DFT results

Q: What does isotropic Eliashberg theory in r2SCAN give for Sc2InS [P63/mmc, #194] (spin-orbit: if heavy)?
A: The r2SCAN superconducting transition temperature from isotropic Eliashberg theory including any spin-orbit correction is 0.0 K.